Simulation summary

Compound  Space group  Method  Result
orthorhombic RhGe  -  revPBE+D3  conventional cell volume 117.1 Å³; number of formula units Z 4; volume per atom 14.64 Å³
Sn3TeS6  C2  vdW-DF3-opt2  unit cell volume (Z = 6) 1539 Å³; volume per atom 25.65 Å³
orthorhombic SnSi4C  Imm2  hybrid DFT (HSE06)  cell volume V (12 atoms) 221.0 Å³
orthorhombic Ru  Cmcm  DFT (PBEsol)  conventional cell volume (4 atoms) 53.26 Å³
tetragonal NaSrHfNbO6  P42/mmc  MACE-MPA-0 (machine-learned potential)  conventional cell volume (Z = 2) 271.9 Å³
cubic AlIn3Sb4 (aluminum indium antimonide)  P-43m  MACE-MPA-0 (machine-learned potential)  unit-cell volume 275.2 Å³; number of formula units Z 1; volume per atom 34.40 Å³
tetragonal NbSiC2  P-4m2  MACE-MPA-0 (machine-learned potential)  volume of the conventional unit cell 48.71 Å³; number of atoms in the cell 4; volume per atom 12.18 Å³
BaSi(PO4)2  C2/m  DFT (r2SCAN)  unit-cell volume (Z = 2) 300.0 Å³
monoclinic NaPtBr5 (sodium platinum bromide)  C2/c  r2SCAN+rVV10  conventional cell volume 775.0 Å³; number of formula units Z 4
Cu4Te2BrCl  I-42m  DFT (r2SCAN)  unit-cell volume 368.8 Å³; number of formula units Z 2; volume per atom 23.05 Å³
C49 HfGe2  -  DFT (PBEsol)  unit cell volume 209.7 Å³; number of formula units Z 4; volume per atom 17.48 Å³
monoclinic Ba2VO4 (barium vanadium oxide)  P21/c  DFT (r2SCAN)  unit-cell volume 483.8 Å³; number of formula units Z 4; volume per atom 17.28 Å³